DFT results

## Li2Ge2Br3Cl3 (R3)
PBE0 results
PBE0 band gap: 5.09 eV

## Na2MgS2 (P-3m1)
PBE0 results
PBE0 band gap: 4.09 eV

## LiAsO2 (P21)
PBE0 results
PBE0 band gap: 5.32 eV

## K2VAsO5 (Pm)
PBE0 results
PBE0 band gap: 3.42 eV

## AsBr3Cl14 (R3)
PBE0 results
PBE0 band gap: 3.09 eV